Formula; Space group; Functional; Remark; Result
LiBeP; P4/nmm; HSE06 + SOC; -; n_i at 900 K 1.2e+15 cm⁻³
AgCuHgGeS4; I-4, #82; r²SCAN + SOC; The undoped crystal's own electrons and holes change the coefficient by 10 μV/K or more up to 10¹⁸ per cm³ at 300 K, up to 10¹⁹ at 600 K and up to 10²⁰ at 900 K, and the second set's often at heavier doping and lower temperature too. Those values, of which some even have their sign reversed, hang on the gap, and on giving electrons and holes the same relaxation time. r2SCAN usually makes a gap too narrow. HSE06 gives these bands a gap of 1.03 eV; "n_i at room temperature 3.3e+16 cm⁻³; n_i at 600 K 1.5e+18 cm⁻³; n_i at 900 K 7.7e+18 cm⁻³"
Pd2OF2; I4_1/amd, #141; r²SCAN + SOC; "The undoped crystal's own electrons and holes change the coefficient by 10 μV/K or more up to 10¹⁹ per cm³ at 900 K, and the second set's often at heavier doping and lower temperature too. Those values, of which some even have their sign reversed, hang on the gap, and on giving electrons and holes the same relaxation time. r2SCAN usually makes a gap too narrow. HSE06 gives these bands a gap of 2.87 eV; The holes are so heavy that they may hop rather than move in bands, which the calculation assumes"; "n_i at 600 K 1.7e+16 cm⁻³; n_i at 900 K 1.3e+18 cm⁻³"
ZrRhBi; F-43m, #216; HSE06 + SOC; -; "n_i at 600 K 1.1e+15 cm⁻³; n_i at 900 K 1.1e+17 cm⁻³"
Hg2ZnSe3; Cc, #9; r²SCAN + SOC; The undoped crystal's own electrons and holes change the coefficient by 10 μV/K or more up to 10¹⁹ per cm³ at 300 K, up to 10²⁰ at 600 K and up to 10²⁰ at 900 K, and the second set's often at heavier doping and lower temperature too. Those values, of which some even have their sign reversed, hang on the gap, and on giving electrons and holes the same relaxation time. r2SCAN usually makes a gap too narrow. HSE06 gives these bands a gap of 0.47 eV; "n_i at room temperature 4.2e+17 cm⁻³; n_i at 600 K 2.2e+18 cm⁻³; n_i at 900 K 6.1e+18 cm⁻³"
Ag2SiP2; I-42d, #122; HSE06 + SOC; -; "n_i at room temperature 2.6e+13 cm⁻³; n_i at 600 K 3.1e+16 cm⁻³; n_i at 900 K 4.4e+17 cm⁻³"
Ca5Ga2Sb6; Pbam, #55; r²SCAN + SOC; The undoped crystal's own electrons and holes change the coefficient by 10 μV/K or more up to 10¹⁹ per cm³ at 300 K, up to 10²⁰ at 600 K and up to 10²⁰ at 900 K, and the second set's often at heavier doping and lower temperature too. Those values, of which some even have their sign reversed, hang on the gap, and on giving electrons and holes the same relaxation time. r2SCAN usually makes a gap too narrow. HSE06 gives these bands a gap of 0.30 eV; "n_i at room temperature 3.2e+18 cm⁻³; n_i at 600 K 2.4e+19 cm⁻³; n_i at 900 K 5.7e+19 cm⁻³"
hafnium disulfide (HfS2); P2_1/m, #11; r²SCAN + SOC; -; n_i at 900 K 1.4e+16 cm⁻³
Nd4O4Se3; Amm2; r²SCAN + SOC; -; n_i at 900 K 3.6e+15 cm⁻³
In3AlF6; Fmmm; HSE06 + SOC; -; n_i at 900 K 3.4e+15 cm⁻³
Sc2HfS5; Cmcm; r²SCAN + SOC; -; n_i at 900 K 3.1e+15 cm⁻³
CuIn2AsS2; I-4m2, #119; HSE06 + SOC; -; "n_i at 600 K 4e+16 cm⁻³; n_i at 900 K 6.5e+17 cm⁻³"
TlCu2TaS4; Ama2, #40; r²SCAN + SOC; -; n_i at 900 K 1.1e+16 cm⁻³
SrAg2Se2; P-3m1; r²SCAN + SOC; The undoped crystal's own electrons and holes change the coefficient by 10 μV/K or more up to 10¹⁸ per cm³ at 900 K, and the second set's often at heavier doping and lower temperature too. Those values hang on the gap, and on giving electrons and holes the same relaxation time. r2SCAN usually makes a gap too narrow. HSE06 gives these bands a gap of 1.39 eV; "n_i at 600 K 2e+15 cm⁻³; n_i at 900 K 9.2e+16 cm⁻³"